Task: estimate the r2SCAN+U result for rutile-type VF2 (at 600 K).
Answer: force from third-order IFCs as % of that from second-order IFCs at classical thermal displacements 29, four-phonon scattering as a percentage of all scattering of heat-carrying phonons 22 and percentage of lattice thermal conductivity from wave-like tunnelling 6

Q: What does DFT-r2SCAN give for trigonal InGaIrO6 (P-31c, no. 163) (at 600 K)?
A: The force from third-order IFCs as % of that from second-order IFCs at classical thermal displacements is 20, the four-phonon scattering as a percentage of all scattering of heat-carrying phonons is 8 and the percentage of lattice thermal conductivity from wave-like tunnelling is 9.

Q: What does DFT-r2SCAN give for corundum-type In2O3 (at 600 K)?
A: The force from third-order IFCs as % of that from second-order IFCs at classical thermal displacements is 23, the four-phonon scattering as a percentage of all scattering of heat-carrying phonons is 9 and the percentage of lattice thermal conductivity from wave-like tunnelling is 6.

Q: What does DFT-r2SCAN give for LaMnSbO (P4/nmm) (at 600 K)?
A: The force from third-order IFCs as % of that from second-order IFCs at classical thermal displacements is 25, the four-phonon scattering as a percentage of all scattering of heat-carrying phonons is 13 and the percentage of lattice thermal conductivity from wave-like tunnelling is 4.